Computed values

DFT-PBE predicts that CdSiO3 (Cm) has a volume of the unit cell (Z = 4) of 233.8 Å³.

DFT-PBE predicts that hexagonal antiperovskite Ba<sub>3</sub>BiN has a volume of the unit cell of 348.7 Å³ and a number of formula units Z of 2.

DFT-HSE06 predicts that InAlTe<sub>2</sub> (indium aluminum telluride) (I4/mcm) has a volume of the unit cell of 495.2 Å³, a number of atoms in the cell of 16 and a volume per atom of 30.95 Å³.

DFT-PBEsol gives BeGeP<sub>4</sub>SnZn (I-4) a volume of the unit cell (16 atoms) of 313.4 Å³.

r2SCAN+rVV10 predicts that BaBe4SnO7 (P63mc) has a volume of the unit cell (26 atoms) of 244.9 Å³ and a volume per atom of 9.420 Å³.

DFT-r2SCAN predicts that Ca<sub>2</sub>AgCoN<sub>2</sub> (calcium silver cobalt nitride) (Pmmm) has a volume of the unit cell of 96.84 Å³, a number of formula units Z of 1 and a volume per atom of 16.14 Å³.

DFT-r2SCAN predicts that BBrO<sub>3</sub>Pb<sub>2</sub> (P321) has a volume of the unit cell of 146.4 Å³ and a number of formula units Z of 1.

DFT-r2SCAN predicts that Lu<sub>2</sub>PtGe (lutetium platinum germanide) (P2<sub>1</sub>/m) has a volume of the unit cell (Z = 2) of 170.1 Å³.

PET-OMat-S (machine-learned potential) predicts that AsGa<sub>2</sub>P (R3m) has a volume of the unit cell (hexagonal axes) of 535.2 Å³, a number of formula units Z of 6 and a volume per atom of 22.30 Å³.

DFT-r2SCAN gives Au3SO4F (P-43m) a volume of the unit cell (Z = 1) of 128.7 Å³ and a volume per atom of 14.30 Å³.

optB88-vdW predicts that the Ni-Cu-Sn compound Ni<sub>2</sub>CuSn (Fm-3m) has a volume of the unit cell (16 atoms) of 217.4 Å³.

MEAM (force field) gives the Pd-Ni compound PdNi<sub>2</sub> (I4/mmm) a volume of the unit cell of 74.21 Å³ and a number of formula units Z of 2.

DFT-PBE gives GeSi<sub>3</sub> (R3) a volume of the unit cell (hexagonal axes) of 761.4 Å³, a number of formula units Z of 9 and a volume per atom of 21.15 Å³.

r2SCAN+rVV10 predicts that F<sub>4</sub>GeSn (C222<sub>1</sub>) has a volume of the unit cell of 394.4 Å³, a number of formula units Z of 4 and a volume per atom of 16.43 Å³.

MACE-MPA-0 (machine-learned potential) gives Ba<sub>2</sub>Bi<sub>2</sub>S<sub>5</sub> (barium bismuth sulfide) (C2/m) a volume of the unit cell of 554.9 Å³, a number of formula units Z of 2 and a volume per atom of 30.83 Å³.

r2SCAN+rVV10 gives the Ba-Au compound BaAu (P6<sub>3</sub>/mmc) a volume of the unit cell of 136.1 Å³, a number of formula units Z of 2 and a volume per atom of 34.02 Å³.

MEAM (force field) predicts that the Ni-Mn-Fe compound Ni<sub>6</sub>Mn<sub>5</sub>Fe (C2/m) has a volume of the unit cell (Z = 2) of 279.7 Å³.

DFT-r2SCAN gives the Zr-Nb compound Zr<sub>4</sub>Nb<sub>5</sub> (P-3m1) a volume of the unit cell of 180.9 Å³ and a number of atoms in the cell of 9.

DFT-PBE predicts that Al<sub>2</sub>GaN<sub>2</sub>Sb (P2<sub>1</sub>) has a volume of the unit cell (12 atoms) of 183.3 Å³.

DFT-r2SCAN predicts that Zr9Si7O32 (I-42m) has a volume of the unit cell of 1080 Å³ and a number of atoms in the cell of 96.

MACE-MPA-0 (machine-learned potential) predicts that TiO<sub>2</sub> (titanium oxide) (P3<sub>1</sub>21) has a volume of the unit cell (Z = 3) of 177.5 Å³.

r2SCAN+rVV10 predicts that AsS<sub>6</sub>Sn<sub>3</sub> (P2<sub>1</sub>/m) has a volume of the unit cell of 487.2 Å³ and a number of formula units Z of 2.

DFT-r2SCAN gives RbLiCl<sub>2</sub> (rubidium lithium chloride) (Cmcm) a volume of the unit cell (16 atoms) of 428.8 Å³.

vdW-DF3-opt1 gives cuprite (Cu<sub>2</sub>O) a volume of the unit cell (6 atoms) of 76.00 Å³ and a volume per atom of 12.67 Å³.